Simulation summary

SCAN run on cubic HfSc3N4 (#221) (remark: doubtful: it includes the strain energy of another functional's geometry) finished: heat of formation = -2.23 eV atom⁻¹
r2SCAN+U+rVV10 run on trigonal Mo3SeBr7 (#156) finished: calculated minimum direct band gap = 2.59 eV